Computed values

Crystal	Symmetry	Method	Remark	Result
NiRhPd	Pmm2	DFT-r2SCAN	-	formation energy per atom 0.05 eV per atom
cesium tribromide	Pnma	r2SCAN + SOC	-	valence-band spin splitting 0.00 meV; valence-band spin-splitting coefficient α 0.00 eV Å; conduction-electron spin splitting 0.00 meV; conduction-band spin-splitting constant α 0.00 eV Å
MgAuSb	F-43m	DFT-r2SCAN	-	5d-projected local density of states at the Fermi level per eV per gold atom 0.043; 5s-projected local density of states at the Fermi level per eV per antimony atom 0.037; 5p-projected local density of states at the Fermi level per eV per antimony atom 0.11
Sc$_{2}$AuGe	P2$_{1}$/m	DFT-r2SCAN	-	plasma frequency 3.30 eV; rms Fermi velocity ⟨v_F²⟩^(1/2) 3.56 ×10⁵ m/s; ρλ 17.1 ×10⁻¹⁶ Ω m²; minimum plasma energy ħω_p 2.10 eV; Drude plasma energy (maximum over directions) 4.76 eV; electrical resistivity times electron mean free path (ρ·λ) for transport along the best axis 8.99 ×10⁻¹⁶ Ω m²
SrZrF6	Fm-3m	DFT-r2SCAN	-	V/N 21.8 Å^3/atom
cesium hexafluoroosmate(V)	R$\bar{3}$m	DFT-HSE06	without LO-TO splitting	maximum zone-center phonon frequency (no LO-TO splitting) 693 cm⁻¹
Ni$_{6}$Cu$_{3}$Ga$_{2}$Si	I4/mmm	DFT-r2SCAN	-	theoretical density 8.84 g/cm³; energy relative to the most stable decomposition products 14 meV/atom; atomisation energy per atom 4.46 eV per atom; D(E$_{F}$) 0.34 per eV per atom
EuFe$_{4}$Al$_{8}$	I4/mmm	DFT-r2SCAN	-	1D u$_{rms}$(Eu) at 0 K 0.033 angstrom; 1D u$_{rms}$(Fe) at 0 K 0.040 angstrom; 1D u$_{rms}$(Al) at 0 K 0.051 angstrom